DFT results

With r²SCAN+rVV10, we obtain for tetragonal CmTeCl [P4/nmm] a cell volume V of 157.8 Å³ and a number of atoms in the cell of 6. With r²SCAN, we obtain for Ni2AuIn [P4/mmm] a cell volume V (4 atoms) of 57.94 Å³. Calculations on triclinic NH₄PBr₄ [P1̄] with r²SCAN+D4 yield a volume of the unit cell of 420.2 Å³ and a number of formula units Z of 2. With DFT-LDA, we obtain for hexagonal scandium ruthenium gallium germanide Sc₃RuGa₃Ge₂ [P6̄2m] a cell volume (Z = 1) of 148.6 Å³ and a volume per atom of 16.51 Å³. With HSE, we obtain for La4Zn2Al [R-3m] a volume of the conventional unit cell (hexagonal axes, 21 atoms) of 619.8 Å³. With DFT-LDA, we obtain for tetragonal titanium vanadium carbide TiVC [P4/nmm] a unit cell volume (6 atoms) of 66.97 Å³ and a volume per atom of 11.16 Å³. Calculations on argutite (GeO₂) with WC yield a volume of the conventional unit cell of 58.15 Å³ and a number of formula units Z of 2. With r²SCAN, we obtain for spinel Ni₂GeO₄ a cell volume of 556.7 Å³ and a number of formula units Z of 8. Calculations on triclinic MgHgZn₂TeSe₃ [P1] with HSE yield a unit cell volume of 214.9 Å³ and a number of atoms in the cell of 8. With PET-MAD-S 1.6 (machine-learned potential), we obtain for orthorhombic W₂CSi [Imm2] a volume of the conventional unit cell of 102.0 Å³, a number of formula units Z of 2 and a volume per atom of 12.75 Å³. With r²SCAN, we obtain for orthorhombic Pt-Au-Al compound PtAu₂Al₆ [Immm] a volume of the unit cell (18 atoms) of 320.6 Å³. Calculations on trigonal Pt-Ni compound PtNi₅ [P3̄m1] with MACE-MPA-0 (machine-learned potential) yield a unit cell volume of 72.04 Å³ and a number of formula units Z of 1.